First-principles data

Task: estimate the PBEsol+D3(BJ) result for trigonal HgS7SeZn7 (P3m1).
Answer: orientationally averaged effective hole mass (harmonic average) 0.297 mₑ

Q: What does DFT-r2SCAN give for monoclinic O6Te2Ti (P2_1/c) (temp. 300 K)?
A: The κ_L is 1.5 W/(m K), the lattice contribution to thermal conductivity in the isotopically pure limit is 1.5 W/(m K), the polycrystalline lattice thermal conductivity (100 nm grain size) is 1.3 W/(m K), the lattice thermal diffusivity is 0.73 mm²/s, the heat capacity at constant volume (C_v) is 2.07 MJ/(m³ K) and the specific-heat-weighted anharmonic phonon linewidth in percent of frequency is 4.8.

Q: What does DFT-HSE06 give for monoclinic MoSi4Ti (C2/m)?
A: The density of states N(E) averaged over approximately E_F ± 0.4 eV is 0.345 states/eV per atom.

Task: estimate the r2SCAN+U result for monoclinic CuO12P2Rb2V2 (P2_1/c).
Answer: P 3p electron count per atom (filled states) 1.0, P 3p-band center vs. VBM (occupied states) -5.44 eV, O 2p electron count per atom (filled states) 4.9 and O 2p-band center vs. VBM (occupied states) -2.63 eV

Q: What does DFT-r2SCAN give for orthorhombic Ca2NiSi (Amm2)?
A: The CIELAB lightness L* is 71, the a* coordinate in CIELAB color space is 4, the b* (CIELAB color) is 9 and the C*_ab is 9.

Task: estimate the r2SCAN + spin-orbit coupling result for hole-type charge carriers in orthorhombic AsF7Zn (Imma).
Answer: Seebeck coefficient at 600 K and a carrier concentration of 1e+18 cm⁻³ 730 uV/K, Seebeck coefficient at 600 K and a carrier concentration of 1e+19 cm⁻³ 531 uV/K, Seebeck coefficient at 600 K and a carrier concentration of 1e+20 cm⁻³ 334 uV/K and Seebeck coefficient at 600 K and a carrier concentration of 1e+21 cm⁻³ 147 uV/K

When BaCu2Se4Si (trigonal) is measured, the density is 5.281 g/cm³ (single crystal, calculated from X-ray cell).
Q: What does r2SCAN+rVV10 give for orthorhombic BaCu2Se4Si (I222)?
A: The ρ is 5.09 g/cm3.

Q: What does DFT-r2SCAN give for Mg_Ga–H_i in ZB gallium monoarsenide?
A: The metastable charge-state transition level (2-/-) referenced to the VBM is 0.49 eV.